Simulation summary

* InS (space group R-3m): rev-vdW-DF2 lowest optical phonon frequency at Γ (imaginary shown as negative) 43.98 cm^-1, lattice thermal conductivity at 300 K, averaged over x, y and z 9.151 W/m-K, in-plane (⊥ c) lattice thermal conductivity at 300 K 12.75 W/m-K, lattice thermal conductivity κL along c at 300 K 1.947 W/m-K, mean κ_lat of the monoisotopic crystal at T = 300 K 9.215 W/m-K
* filled β-cristobalite-type CsTaN2 (space group Fd-3m): DFT-r2SCAN energy above the hull (EAH) 0.0 meV/atom, crystal binding energy relative to isolated atoms 5.68 eV atom⁻¹, calculated density 6.47 g/cc, formation energy with SOC -1.120 eV atom⁻¹
* Sc6PtAg5 (space group Immm): DFT-r2SCAN C44 47.5 GPa, C55 26.4 GPa, C66 46.8 GPa
* C6H9N3Se2 (space group P21): DFT (LDA) theoretical direct gap Eg,dir 1.379 eV
* Sr2CoSbN (space group P4/mmm): r2SCAN + SOC MAE density -0.52 MJ/m³, magnetic anisotropy energy (MAE) -0.37 meV per magnetic atom
* Sr0.5Pb0.5Sn0.5Ti0.5O3/KTa0.75Nb0.25O3 interface on a (001) BaTiO3 substrate: a dielectric-dependent hybrid + SOC VBM of Sr0.5Pb0.5Sn0.5Ti0.5O3 relative to KTa0.75Nb0.25O3 0.706 eV, theoretical band gap Eg of Sr0.5Pb0.5Sn0.5Ti0.5O3 3.816 eV, theoretical band gap Eg of KTa0.75Nb0.25O3 3.445 eV
* Mg14CuGa (space group P-6m2): DFT-r2SCAN C11 79.1 GPa, C12 29.3 GPa, C13 23.4 GPa, C33 83.8 GPa, C44 22.3 GPa
* Pd2NiSi (space group Cmcm): DFT-r2SCAN ε″ (interband, 0.5 eV) 48, ε″ (interband, 0.75 eV) 44, ε″ (interband, 1 eV) 33, ε″ (interband, 1.25 eV) 26, ε″ (interband, 1.5 eV) 22, ε″ (interband, 2 eV) 17